First-principles data

Crystal  Symmetry  Method  Unit cell volume [Å³]  Number of atoms in the cell
cubic CaAuAgIn  F$\bar{4}$3m, no. 216  r²SCAN+SOC  338.1  16